First-principles data

When K$_{3}$Y$_{2}$PuS$_{6}$ (C2/m) is calculated with r²SCAN+rVV10, the energy above the convex hull is 1 meV per atom, the cohesion energy is 4.93 eV per atom, the crystal density is 3.90 g/cm3 and the SOC-corrected formation energy is -2.121 eV per atom. When NaHgNpCl6 (P312) is calculated with r²SCAN+rVV10, the energy above the convex hull is 124 meV per atom, the cohesion energy is 3.39 eV per atom, the crystal density is 4.44 g/cm3 and the SOC-corrected formation energy is -1.747 eV per atom. When Sr$_{2}$ZnSe$_{3}$ (Pnma) is calculated with r²SCAN+rVV10, the energy above the convex hull is 39 meV per atom, the cohesion energy is 4.11 eV per atom and the crystal density is 5.02 g/cm3. We ran r²SCAN+rVV10 on RbLaSnS4 (P21/m) and found that its energy above the convex hull is 31 meV per atom, its cohesion energy is 4.47 eV per atom, its crystal density is 3.86 g/cm3 and its SOC-corrected formation energy is -1.489 eV per atom. When SrSiAs$_{2}$ (I-42d) is calculated with r²SCAN+rVV10, the energy above the convex hull is 26 meV per atom, the cohesion energy is 3.98 eV per atom and the crystal density is 4.40 g/cm3. When Cs$_{3}$AuCl$_{2}$ (Immm) is calculated with r²SCAN+rVV10, the energy above the convex hull is 65 meV per atom, the cohesion energy is 3.06 eV per atom, the crystal density is 4.32 g/cm3 and the SOC-corrected formation energy is -1.581 eV per atom. We ran DFT-r2SCAN on La(SeH)$_{2}$Cl (P2$_{1}$/m) and found that its energy above the convex hull is 12 meV per atom, its cohesion energy is 3.78 eV per atom and its crystal density is 4.28 g/cm3. We ran DFT-r2SCAN on AgBiF$_{5}$ (C2/c) and found that its energy above the convex hull is 58 meV per atom, its cohesion energy is 3.37 eV per atom, its crystal density is 5.54 g/cm3 and its SOC-corrected formation energy is -1.920 eV per atom. When C$_{4}$H$_{6}$N$_{14}$Ni (P-1) is calculated with r²SCAN+rVV10, the energy above the convex hull is 362 meV per atom, the cohesion energy is 4.47 eV per atom and the crystal density is 2.10 g/cm3. We ran r²SCAN+rVV10 on Cs$_{2}$DyTmSe$_{4}$ (P2/m) (remark: 4f levels left out) and found that its energy above the convex hull is 2 meV per atom and its crystal density is 6.05 g/cm3. When Cs2Cu2TiSe4 (P42/mcm) is calculated with r²SCAN+rVV10, the energy above the convex hull is 0.0 meV per atom, the cohesion energy is 3.99 eV per atom and the crystal density is 5.20 g/cm3. When C$_{17}$H$_{11}$BCl$_{2}$F$_{2}$N$_{2}$O$_{2}$ (P-1) is calculated with r²SCAN+rVV10, the energy above the convex hull is 299 meV per atom, the cohesion energy is 5.29 eV per atom and the crystal density is 1.70 g/cm3. We ran r²SCAN+rVV10 on C16H14ClNO3S (P1) and found that its energy above the convex hull is 275 meV per atom, its cohesion energy is 4.97 eV per atom and its crystal density is 1.57 g/cm3. When C$_{9}$H$_{14}$N$_{2}$O$_{4}$Pt (P-1) is calculated with r²SCAN+rVV10, the energy above the convex hull is 160 meV per atom, the cohesion energy is 4.68 eV per atom, the crystal density is 2.73 g/cm3 and the SOC-corrected formation energy is -0.366 eV per atom. We ran r²SCAN+U on Li$_{6}$Mn$_{2}$O$_{5}$F$_{2}$ (P1) and found that its energy above the convex hull is 85 meV per atom and its crystal density is 3.22 g/cm3. When C$_{4}$H$_{4}$N$_{2}$S$_{2}$ (P2$_{1}$/c) is calculated with r²SCAN+rVV10, the energy above the convex hull is 154 meV per atom, the cohesion energy is 4.70 eV per atom and the crystal density is 1.66 g/cm3. We ran DFT-r2SCAN on SrSiF (R-3m) and found that its energy above the convex hull is 56 meV per atom, its cohesion energy is 4.72 eV per atom and its crystal density is 3.60 g/cm3. When C$_{9}$H$_{16}$N$_{2}$O$_{6}$ (Cc) is calculated with r²SCAN+rVV10, the energy above the convex hull is 141 meV per atom, the cohesion energy is 4.56 eV per atom and the crystal density is 1.53 g/cm3. When Li4TiTe3O12 (P2) is calculated with DFT-r2SCAN, the energy above the convex hull is 44 meV per atom, the cohesion energy is 4.39 eV per atom, the crystal density is 4.81 g/cm3 and the SOC-corrected formation energy is -1.788 eV per atom. We ran r²SCAN+U on Mg$_{30}$MnTiO$_{32}$ (P4/mmm) and found that its energy above the convex hull is 31 meV per atom and its crystal density is 3.70 g/cm3. When Rb$_{3}$GeF$_{7}$ (R-3m) is calculated with DFT-r2SCAN, the energy above the convex hull is 26 meV per atom, the cohesion energy is 4.07 eV per atom and the crystal density is 3.80 g/cm3. When FrAuS (Cmcm) is calculated with r²SCAN+rVV10, the energy above the convex hull is 0.0 meV per atom, the crystal density is 7.36 g/cm3 and the SOC-corrected formation energy is -0.834 eV per atom. When KSnBi (P6$_{3}$mc) is calculated with r²SCAN+rVV10, the energy above the convex hull is 0.0 meV per atom, the cohesion energy is 2.66 eV per atom, the crystal density is 5.38 g/cm3 and the SOC-corrected formation energy is -0.336 eV per atom. When K$_{2}$PbSc$_{2}$O$_{6}$ (C2/m) is calculated with DFT-r2SCAN, the energy above the convex hull is 34 meV per atom, the cohesion energy is 5.18 eV per atom, the crystal density is 4.59 g/cm3 and the SOC-corrected formation energy is -2.462 eV per atom.